Crystal; Space group; Case; Theory; Result
Sb2Se2Te; R-3m; -2% uniaxial deformation along [0001]; HSE06+D3; calculated E_gap 0.69 eV
Ti2GaN; P63/mmc; -; PBEsol+DMFT; "max. long-lived d moment (PM state) 0.080 μB; maximum equal-time d-shell moment 1.549 μB; quasiparticle mass enhancement 1.170"